Computed values

## Ge₈La₄Ni₃ [Pmm2]
DFT-r2SCAN results
resistivity–mean free path product along the worst axis: 76.3 ×10⁻¹⁶ Ω m²

## Co₂Pt₇ [P-31m]
SevenNet-0 (machine-learned potential) results
elastic tensor component C44: 38.24 GPa
polycrystalline Poisson's ratio ν (Hill average): 0.387
longitudinal sound speed in the polycrystalline material: 3.709 km s⁻¹
transverse wave speed cT in a polycrystalline solid: 1.591 km s⁻¹
Debye temperature from elastic wave velocities: 218.0 K

## a-ZrO₂ on GaN
r²SCAN with hybrid band edges results
remark: a learned potential made the glass
hole tunneling barrier: 1.15 eV
measured: the interface of GaN with ZrO2: valence band offset = 1 eV (GaN's edge is the higher, film, ZrO2 by atomic layer deposition, XPS)

## AuSn(0001)/AlSb(111)B interface
r²SCAN+rVV10 results
shortest nearest-neighbor distance across the interface: 2.50 Å

## monoclinic AlNbO4 [C2/m]
DFT-r2SCAN results
bulk/shear modulus ratio: 2.69
speed of sound (longitudinal): 7.88 km s⁻¹
sound velocity vT (shear mode): 3.93 km s⁻¹
average elastic wave velocity vm: 4.41 km s⁻¹
TD: 577 K
glass limit of κ_lat: 1.7 W/(m K)

## Ni₇Ta [P-6m2]
DFT-r2SCAN results
heat of formation: -0.09 eV/atom

## Ga₂InPd₈(001) surface [Immm], 6.1-Å-thick slab
PBEsol+DMFT results
remark: doubtful: differences from other cells or methods may come from unequal k-meshes, smearings or other settings
quasiparticle mass enhancement 1/Z: 1.016

## FeNiCu2 [P4mm], (110) surface, 7.1 Å film
DFT-PBEsol results
surface energy per unit area: 2.21 J/m2

## Ag on InGaP2(110)
DFT-r2SCAN results
interface energy E_int: 0.76 J/m2

## AuNaSe₃U [Cmcm]
r²SCAN+rVV10 results
electron m* (∥ c): 1.3 m₀
me*[100]: 6.5 m₀

## PtP2S6 [C2]
r²SCAN+rVV10 and r²SCAN results
electron Fröhlich coupling constant: 0.197
Eb (electron polaron): 8.4 meV
electron-polaron mass m_pol: 0.78 m₀
dimensionless Fröhlich hole–phonon coupling constant: 0.282
Eb (hole polaron): 12 meV
polaron-renormalized hole effective mass: 1.6 m₀

## Sr2ScPt4Si3 [P-4m2]
DFT-r2SCAN results
EFG tensor eigenvalue Vzz for Sr: 3.93 ×10²¹ V/m²
quadrupole asymmetry parameter for strontium: 0.12
magnitude of the Sr quadrupole coupling constant: 29.0 MHz
maximum strontium nuclear quadrupole resonance (NQR) frequency: 4.83 MHz
EFG tensor eigenvalue Vzz for Sc: 3.08 ×10²¹ V/m²
quadrupole asymmetry parameter for scandium: 0.00

## ClCu₃S₃Te [R3m]
DFT-r2SCAN results
calculated hydrostatic deformation potential of the lowest direct gap (dE/d ln V): 1.54 eV
bulk modulus under hydrostatic loading: 60.3 GPa

## Mg4Ir7As6 [Im-3m]
DFT-r2SCAN results
EFG tensor eigenvalue Vzz for Mg: 3.25 ×10²¹ V/m²
quadrupole asymmetry parameter for magnesium: 0.00
magnitude of the Mg quadrupole coupling constant: 15.6 MHz
maximum magnesium nuclear quadrupole resonance (NQR) frequency: 4.69 MHz
EFG tensor eigenvalue Vzz for As: -1.31 ×10²¹ V/m²
quadrupole asymmetry parameter for arsenic: 0.00

## rhombohedral GaLaO₃
DFT-r2SCAN results
specific heat c at T = 300 K: 0.401 J/(g K)

## CrMn₂V₆ [C2/m]
DFT-r2SCAN results
heat of formation: -0.06 eV/atom